Computed values

Within PET-MAD-S 1.6 (machine-learned potential), Al2AsBi5In4 [P3m1] (remark: without LO-TO splitting) is found to have a highest optical phonon frequency at Γ of 285 cm-1.

Within hybrid DFT (HSE06), the Sr-Ba-Al compound Sr2BaAl [P4mm] is found to have a DOS within ~0.2 eV of E_F of 0.601 states/eV per atom and a Fermi-surface average of v_F of 3.521 10⁵ m/s.

Within r2SCAN with independent particles and HSE06's gap, at long wavelengths, Ruddlesden-Popper barium orthostannate (gap: HSE06, wavelength: 470, thickness: 500) is found to have a zero-frequency IPA refractive index n(0) of 1.941 and a long-wavelength birefringence in the independent-particle approximation of 0.035.

Sn on Sb's site in Sb2SiO5 [Cmc21] was studied in r2SCAN, against HSE06's band edges, where its donor energy level below the bottom of the conduction band equals 2.51 eV, its acceptor level position above E_v equals 1.76 eV and its deepest defect energy level (above the VBM or below the CBM, whichever is closer) equals 1.76 eV.

CaO13Si3Y4 [P63] was studied in DFT (r2SCAN) (remark: signs depend on the cell's orientation), where its SHG tensor component d33 equals -0.28 pm/V and its SHG tensor component d31 equals 0.08 pm/V.

O 1s core-level photoemission in dicalcium cuprate [Immm] (reference: IrO2, in space group 136) was studied in DFT (r2SCAN), where its VBM-referenced binding energy (BE) equals 528.82 eV, its core-level binding energy shift equals -1.18 eV, its initial-state shift equals -2.29 eV and its BE shift due to core-hole screening equals 1.11 eV.

Rb2KPa3S8 (rubidium potassium protactinium sulfide) [R3m] was studied in r2SCAN+rVV10, where its magnitude of m_s(Pa) with SOC equals 0.51 Bohr magnetons and its net spin magnetic moment including spin–orbit interaction equals 1.77 μB per formula unit.

Within HSE06+SOC, hole transport in barium hexaboride [Pm-3m] is found to have a 600 K Seebeck coefficient when doped to 1e+18 carriers per cubic centimeter of 156 μV K⁻¹, a 600 K Seebeck coefficient when doped to 1e+19 carriers per cubic centimeter of 383 μV K⁻¹, a 600 K Seebeck coefficient when doped to 1e+20 carriers per cubic centimeter of 215 μV K⁻¹ and a 600 K Seebeck coefficient when doped to 1e+21 carriers per cubic centimeter of 87 μV K⁻¹.

Ag2CoCr2S6 (silver cobalt chromium sulfide) [C2/m] (calculated at 300 K) was studied in DFT (r2SCAN) (remark: metallic, and in good metals electrons carry most of the heat; the lattice part leaves out scattering by electrons, so may be too high), where its κ_L along a equals 6.5 W/m·K, its b-direction phonon thermal conductivity k_ph equals 6.1 W/m·K and its κ_lat (c axis) equals 8.8 W/m·K.

PdMo(NH3)4O4 [I41/amd] was studied in r2SCAN+rVV10, where its m_e* equals 1.30 m₀.

O on N's site next to a vacancy of N in Si2N2O [Cmc21] was studied in DFT (r2SCAN) (remark: O_N–v_N(-4) may not be converged; at or just beyond a band edge in HSE06), where its (2-/4-) charge transition level above the VBM equals 6.06 eV.

KLa(NH2)4 [C2/c] was studied in DFT (r2SCAN), where its EFG tensor eigenvalue V_zz for K equals 1.58 ×10²¹ V/m², its EFG asymmetry parameter η at the K site equals 0.45, its magnitude of C_Q(K) equals 2.31 MHz, its position of the highest-frequency peak in the potassium NQR spectrum equals 1.19 MHz, its EFG tensor eigenvalue V_zz for La equals -4.94 ×10²¹ V/m² and its EFG asymmetry parameter η at the La site equals 0.74.